Calculated properties

Q: What does DFT (r2SCAN) give for η-phase Fe₂Ti₄O?
A: The average Bader volume per Ti atom is 10.8 Å^3, the average Bader volume per Fe atom is 18.6 Å^3 and the average Bader volume per O atom is 10.0 Å^3.

Task: estimate the r²SCAN+rVV10 result for ordered Y₃SbTe₁.₅Se₀.₅ [#12].
Answer: average Bader volume per Y atom 17.0 Å^3, average Bader volume per Sb atom 40.8 Å^3, average Bader volume per Te atom 41.1 Å^3 and average Bader volume per Se atom 33.1 Å^3

Task: estimate the DFT (r2SCAN) result for the calcium chromium iridium oxide CaCrIrO₆ [#163].
Answer: average Bader volume per Ca atom 12.3 Å^3, average Bader volume per Cr atom 6.6 Å^3, average Bader volume per Ir atom 10.9 Å^3 and average Bader volume per O atom 13.5 Å^3

Q: What does DFT (r2SCAN) give for the Mn-Rh-Ir compound MnRh₂Ir [#123]?
A: The average Bader volume per Mn atom is 9.4 Å^3, the average Bader volume per Rh atom is 14.4 Å^3 and the average Bader volume per Ir atom is 16.7 Å^3.

Q: What does DFT (r2SCAN) give for RbAg2AsO4 [I-42m]?
A: The average Bader volume per Rb atom is 22.3 Å^3, the average Bader volume per Ag atom is 20.1 Å^3, the average Bader volume per As atom is 7.9 Å^3 and the average Bader volume per O atom is 14.2 Å^3.

Task: estimate the r²SCAN+rVV10 result for the cesium rubidium bromide CsRb₂Br₃ [#164].
Answer: average Bader volume per Cs atom 40.5 Å^3, average Bader volume per Rb atom 29.9 Å^3 and average Bader volume per Br atom 48.8 Å^3

Q: What does DFT (r2SCAN) give for WNi4P16 [C2/c]?
A: The average Bader volume per W atom is 13.5 Å^3, the average Bader volume per Ni atom is 10.6 Å^3 and the average Bader volume per P atom is 15.5 Å^3.

Task: estimate the DFT (r2SCAN) result for the calcium platinum aluminum silicide CaPtAl₂Si [#107].
Answer: average Bader volume per Ca atom 13.3 Å^3, average Bader volume per Pt atom 34.9 Å^3, average Bader volume per Al atom 7.8 Å^3 and average Bader volume per Si atom 28.6 Å^3

Task: estimate the DFT (r2SCAN) result for NiZrSe2 [P2/m].
Answer: average Bader volume per Ni atom 13.0 Å^3, average Bader volume per Zr atom 13.7 Å^3 and average Bader volume per Se atom 25.4 Å^3

Q: What does r²SCAN+rVV10 give for C₈H₆BrN [#2]?
A: The average Bader volume per C atom is 10.0 Å^3, the average Bader volume per H atom is 6.8 Å^3, the average Bader volume per N atom is 20.9 Å^3 and the average Bader volume per Br atom is 36.8 Å^3.

Q: What does DFT (r2SCAN) give for the zirconium cobalt phosphide ZrCo₃P₂ [#12]?
A: The average Bader volume per Zr atom is 12.6 Å^3, the average Bader volume per Co atom is 10.7 Å^3 and the average Bader volume per P atom is 14.2 Å^3.

Q: What does r²SCAN+U give for MnCaB₂O₅ [#14]?
A: The average Bader volume per Ca atom is 12.1 Å^3, the average Bader volume per Mn atom is 9.8 Å^3, the average Bader volume per B atom is 1.5 Å^3 and the average Bader volume per O atom is 14.6 Å^3.

Task: estimate the DFT (r2SCAN) result for Sc6GeP2Te3 [C2/m].
Answer: average Bader volume per Sc atom 11.6 Å^3, average Bader volume per Ge atom 31.3 Å^3, average Bader volume per P atom 29.3 Å^3 and average Bader volume per Te atom 36.4 Å^3

Task: estimate the DFT (r2SCAN) result for the Hf-Ru-Pt-Cu compound HfRuPtCu [#47].
Answer: average Bader volume per Hf atom 11.8 Å^3, average Bader volume per Ru atom 16.8 Å^3, average Bader volume per Pt atom 19.4 Å^3 and average Bader volume per Cu atom 11.8 Å^3

Q: What does r²SCAN+rVV10 give for the silver magnesium chloride Ag₃MgCl₈ [#12]?
A: The average Bader volume per Ag atom is 16.9 Å^3, the average Bader volume per Mg atom is 5.5 Å^3 and the average Bader volume per Cl atom is 27.9 Å^3.

Task: estimate the DFT (r2SCAN) result for the scandium tin phosphide Sc₅Sn₃P [#193].
Answer: average Bader volume per Sc atom 12.5 Å^3, average Bader volume per Sn atom 37.1 Å^3 and average Bader volume per P atom 24.0 Å^3